1. 1T-CrTe$_2$: revPBE unit cell volume (Z = 1) 118.0 Å³
2. pyrochlore Mn$_2$Sc$_2$O$_7$: r²SCAN+U unit cell volume (88 atoms) 881.8 Å³
3. Ba$_2$ZnWO$_6$ (space group R-3m): DFT (PBEsol) unit cell volume (hexagonal axes, Z = 6) 820.2 Å³, volume per atom 13.67 Å³
4. TiRuCN (space group R3m): DFT (PBEsol) unit cell volume (hexagonal axes, Z = 3) 118.2 Å³, volume per atom 9.850 Å³
5. KCoCrF6 (space group F-43m): r2SCAN meta-GGA unit cell volume (36 atoms) 489.6 Å³
6. TiNH (space group F-43m): r2SCAN meta-GGA unit cell volume 101.4 Å³, number of atoms in the cell 12
7. Yb$_2$Te$_4$SO$_{14}$ (space group P-1): r2SCAN meta-GGA unit cell volume 595.1 Å³, number of formula units Z 2
8. NiWP$_2$ (space group P6$_3$/mmc): DFT (PBEsol) unit cell volume (8 atoms) 105.6 Å³
9. Gd2LaNi9 (space group R-3m): PBE+U unit cell volume (hexagonal axes, Z = 3) 535.3 Å³, volume per atom 14.87 Å³
10. PtSb$_2$S$_4$ (space group P-3m1): r²SCAN+rVV10 unit cell volume 152.2 Å³, number of formula units Z 1
11. Mg$_3$CdS$_4$ (space group P-43m): PET-MAD-S 1.6 (machine-learned potential) unit cell volume (8 atoms) 186.5 Å³
12. WTiO4 (space group P2/c): DFT (PBE) unit cell volume 130.8 Å³, number of atoms in the cell 12, volume per atom 10.90 Å³
13. CrVO4-type InVO$_4$: PET-OMAD-S (machine-learned potential) unit cell volume 326.8 Å³, number of atoms in the cell 24
14. InPO$_4$ (space group F-43m): MS-PBEl unit cell volume 546.3 Å³, number of atoms in the cell 24, volume per atom 22.76 Å³
15. Ce$_2$YTiN$_5$ (space group Cmc2$_1$): r2SCAN meta-GGA unit cell volume 522.4 Å³, number of formula units Z 4
16. TiTaNbMn$_3$ (space group I4/mmm): MACE-MPA-0 (machine-learned potential) unit cell volume (24 atoms) 337.0 Å³